Pt3Se4Te2 in P3m1; HSE06+D3(BJ); volume of the unit cell (Z = 1) 182.2 Å³; volume per atom 20.25 Å³
In3TiSn2N2 in P3m1; GGA-PBEsol; volume of the unit cell 152.9 Å³; number of atoms in the cell 8
calcium ruthenium trioxide in I4/mcm, No. 140; SevenNet-l3i5 (machine-learned potential); volume of the unit cell 235.8 Å³; number of formula units Z 4; volume per atom 11.79 Å³
CuI in Pmm2; vdW-DF-cx; volume of the unit cell (12 atoms) 315.0 Å³
thallium gallium diselenide in I4/mcm, No. 140; r2SCAN+rVV10; volume of the unit cell 413.4 Å³; number of formula units Z 4; volume per atom 25.84 Å³
L1₂-ordered Pt3Ag; r²SCAN; volume of the unit cell (Z = 1) 62.44 Å³
TiCoGeSi in Pmn2_1, No. 31; MACE-MPA-0 (machine-learned potential); volume of the unit cell (8 atoms) 108.4 Å³
Mn2ReAl5 in Amm2, No. 38; SevenNet-l3i5 (machine-learned potential); volume of the unit cell (Z = 4) 454.3 Å³
A15 Nb3Bi; PET-OMat-S (machine-learned potential); volume of the unit cell 157.2 Å³; number of atoms in the cell 8
Sc5Ge2 in C2/c, No. 15; r²SCAN; volume of the unit cell (28 atoms) 609.6 Å³
Zr2Ni2Cu in C2/c, No. 15; GGA-PBEsol; volume of the unit cell 300.6 Å³; number of formula units Z 4; volume per atom 15.03 Å³
Ni9Cu2Ag in C2/m; HSEsol; volume of the unit cell 273.4 Å³; number of atoms in the cell 24